Computed values

formula & symmetry & case & theory & Seebeck coefficient at 600 K (doping 1e+18 per cm³) [μV/K] & Seebeck coefficient at 600 K (doping 1e+19 per cm³) [μV/K] & Seebeck coefficient at 600 K (doping 1e+20 per cm³) [μV/K] & Seebeck coefficient at 600 K (doping 1e+21 per cm³) [μV/K] \\
\hline
monoclinic SrO2 & C2/c, monoclinic & conduction-band electrons & HSE06 + spin-orbit coupling & -714 & -517 & -328 & -177 \\
orthorhombic NO3Br & P2_12_12_1, orthorhombic & hole transport & HSE06 + spin-orbit coupling & 685 & 487 & 293 & 133 \\